Calculated properties

Rb2AsGeH [P21/m, monoclinic]
functional: SG4
cell volume V (Z = 2): 278.2 Å³

Ba2Ga3Si [P6/mmm]
functional: PET-OMat-S (machine-learned potential)
cell volume V: 340.9 Å³
number of atoms in the cell: 12

lanthanum actinium nickel antimonide (LaAcNi2Sb2) [P-3m1, trigonal]
functional: r2SCAN meta-GGA
cell volume V: 148.4 Å³
number of atoms in the cell: 6

Rb3K3TeS2Se3 [R3, rhombohedral]
functional: DFT (PBEsol)
cell volume V (hexagonal axes, 36 atoms): 1281 Å³